Cr2Co2Rh2Ga7 (space group R-3m) by r2SCAN -> cell volume (hexagonal axes) 534.3 Å³, number of formula units Z 3
TiGe2O6 (space group C2, #5) by r2SCAN -> cell volume 271.5 Å³, number of atoms in the cell 18
RuCuSrGe2 (space group I-4m2, #119) by PBEsol -> cell volume 183.7 Å³, number of atoms in the cell 10
DyHBr2 (space group P63/mmc) by r²SCAN+D3(BJ) -> cell volume 175.7 Å³, number of atoms in the cell 8, volume per atom 21.96 Å³
Cd2SrO3 (space group Immm, #71) by r2SCAN -> cell volume (Z = 2) 179.2 Å³
Ga3NP2 (space group P3m1, #156) by PBEsol -> cell volume 102.5 Å³, number of atoms in the cell 6, volume per atom 17.09 Å³
GaAlCu2Se4 (space group I-4, #82) by PET-OMAD-S (machine-learned potential) -> cell volume 342.1 Å³, number of atoms in the cell 16
Ga3AlN4 (space group P-43m) by GFN1-xTB (tight binding) -> cell volume 102.0 Å³, number of formula units Z 1
Al2Ir (space group Fm-3m, #225) by rev-vdW-DF2 -> cell volume (Z = 4) 202.3 Å³
Ti2Pr2O5S2 (space group I4/mmm, #139) by r2SCAN -> cell volume (22 atoms) 350.0 Å³
AlScAgLiS4 (space group I-4, #82) by PET-OMat-S (machine-learned potential) -> cell volume (16 atoms) 356.7 Å³
Ni6PtW (space group P4/mmm, #123) by PBEsol -> cell volume 92.65 Å³, number of formula units Z 1
MgTi2Pt2 (space group P4/mbm) by EAM (force field) (remark: doubtful: it relaxed to a cell whose proportions differ from the given one's by over 8%) -> cell volume 178.0 Å³, number of atoms in the cell 10
Mn2YSr3O8 (space group Amm2, #38) by r²SCAN+U -> cell volume 359.2 Å³, number of atoms in the cell 28, volume per atom 12.83 Å³
TiWSr2O6 (space group C2/m, #12) by PET-OMat-S (machine-learned potential) -> cell volume (20 atoms) 257.7 Å³, volume per atom 12.89 Å³
Sn2K2Se5S (space group P1, #1) by r2SCAN -> cell volume 315.3 Å³, number of formula units Z 1, volume per atom 31.53 Å³